Calculated properties

Within r²SCAN+rVV10, C6H7AgN2O2S (P21/c) is found to have an electric field gradient (EFG) Vzz at silver nuclei of -21.2 ×10²¹ V/m², an asymmetry parameter η of the Ag EFG tensor of 0.13, an electric field gradient (EFG) Vzz at sulfur nuclei of 2.21 ×10²¹ V/m², an asymmetry parameter η of the S EFG tensor of 0.67, an absolute value of eQV_zz/h at the sulfur nucleus of 3.71 MHz and a highest-frequency S NQR line of 1.99 MHz.

Within PET-OMat-S (machine-learned potential), NbRuCoPt (Pmmm) (remark: without LO-TO splitting) is found to have a maximum zone-center phonon frequency (no LO-TO splitting) of 214 1/cm.

TlMnNpCl6 (P-31c) was studied in r²SCAN+U, where its largest spin magnetic moment in an atom-centered sphere equals 4.51 μ_B.

amorphous AlTiSiLaOx (Al:Ti:Si:La = 44:33:17:6) was studied in r²SCAN+rVV10 (remark: a learned potential made the glass), where its electronic dielectric constant equals 3.60 and its static dielectric constant κ equals 14.2.

Within optB86b-vdW, ordered TiRhAs0.5P0.5 (P-4m2, tetragonal) is found to have a lowest ω_opt(Γ) (< 0 if imaginary) of 140.7 1/cm.

Within r²SCAN, K3NaZn2Sn2 (Pm) is found to have an electric field gradient (EFG) Vzz at sodium nuclei of 0.45 ×10²¹ V/m², an asymmetry parameter η of the Na EFG tensor of 0.62, an absolute value of eQV_zz/h at the sodium nucleus of 1.12 MHz, a highest-frequency Na NQR line of 0.596 MHz, an electric field gradient (EFG) Vzz at zinc nuclei of -12.8 ×10²¹ V/m² and an asymmetry parameter η of the Zn EFG tensor of 0.19.

Within r²SCAN, Ag4Zn5Sn (Immm, orthorhombic) is found to have an electric field gradient (EFG) Vzz at tin nuclei of -2.99 ×10²¹ V/m² and an asymmetry parameter η of the Sn EFG tensor of 0.00.

Within r²SCAN, CaMg2Se3 (Immm) is found to have a highest polar LO phonon frequency of 304 1/cm.

Within r²SCAN, Bi31MnO32Se16 (P4mm, tetragonal) (remark: the magnetic order is undecided) is found to have a maximum on-site magnetic moment of 3.16 μ_B, a spontaneous magnetization of 0.03 T and a magnetic energy difference ΔE = E_other − EFM (lowest-energy other order) of 0.0 meV per magnetic atom.

As measured, Se (P3121) has a refractive index of 2.79 (trigonal, single crystal, at 1060 nm, in the basal plane, 296 K). trigonal Se (P3_121, trigonal) was studied in SCAN+rVV10 (remark: doubtful: it relaxed to a cell whose proportions differ from the given one's by over 8%), where its absorption edge at α = 10 μm⁻¹ equals 1.619 eV, its R(589 nm) equals 34.75 %, its n at 589 nm equals 3.769, its absorption index k at 589 nm equals 0.601, its n at 193 nm equals 1.640 and its absorption index k at 193 nm equals 1.268.

Within r²SCAN, Bi2ScRhO6 (P21/c) is found to have a first-neighbor distance r(Rh–O) of 2.05 Å, a first-neighbor distance r(Sc–O) of 2.10 Å and a first-neighbor distance r(Bi–O) of 2.24 Å.

Within r²SCAN, MnCo2 (I4/mmm, tetragonal) (remark: metallic, and in good metals electrons carry most of the heat) is found to have a B/G ratio of 1.64, a P-wave velocity VP of 6.32 km s⁻¹, a sound velocity vT (shear mode) of 3.66 km s⁻¹, a mean sound velocity vm of 4.06 km s⁻¹, a Debye temperature of 532 K and a glass limit of κ_lat of 1.5 W m-1 K-1.